With r2SCAN meta-GGA, we obtain for BaSr(SO3)2 in C2/c an electrons per atom (filled shells, Ba 5p) of 6.0, a band centre from the valence band top (filled shells, Ba 5p) of -11.43 eV, an electrons per atom (filled shells, S 3p) of 2.1, a band centre from the valence band top (filled shells, S 3p) of -5.37 eV, an electrons per atom (filled shells, O 2p) of 5.0 and a band centre from the valence band top (filled shells, O 2p) of -3.53 eV.
With r2SCAN meta-GGA, we obtain for tetragonal CaPdAu5 in I-4m2 a mean Bader basin volume (Ca) of 13.2 Å³, a mean Bader basin volume (Pd) of 16.6 Å³ and a mean Bader basin volume (Au) of 20.7 Å³.
With phonons at Γ and the response to a field (r²SCAN+rVV10), we obtain for rhombohedral BiAsTe3 in R3m (temperature: 600, bands: hse06, carriers: holes, doping: 19) a static permittivity, as AMSET was given it of 208.8 and a polar phonon's effective energy of 18 meV.
With HSE06 hybrid DFT, we obtain for monoclinic K2TlPaSe4 in P2/m a theoretical least direct gap of 1.91 eV, a theoretical band gap with spin-orbit coupling of 1.36 eV and a theoretical least direct gap with spin-orbit coupling of 1.66 eV.
With r²SCAN+rVV10, we obtain for Cs2Li2ThSe4 in C2/m a hole mass (at 2° from a) of 0.91 m_e, a hole mass (along b) of 1.9 m_e and a hole mass (at 2° from the normal to the ab plane) of 2.3 m_e.
With r²SCANh, we obtain for Hg_Al in orthorhombic Al2BiSbO8 in Cmmm (1 in 4) (remark: doubtful) a net spin moment of the cell of 0.001 μB and a largest spin moment on one atom of 0.000 μB.
With HSE06 hybrid DFT, we obtain for IrPdCuGa in F-43m (at 2.5 GPa) a lowest optical phonon at the zone centre (negative if imaginary) of 156.4 cm⁻¹.
With r2SCAN meta-GGA, we obtain for tetragonal Y3Rh4In in P4/mmm a nearest neighbours (Rh–In) of 2.89 Å and a nearest neighbours (Y–Rh) of 2.89 Å.